DFT results

Within vdW-DF-C09, diindium pentatelluride (In2Te5) [I4/m] is found to have a cell volume (14 atoms) of 470.4 Å³.

Na14Co2O9 (sodium cobalt oxide) [P-3] was studied in PBE+U, where its unit cell volume equals 360.0 Å³, its number of atoms in the cell equals 25 and its volume per atom equals 14.40 Å³.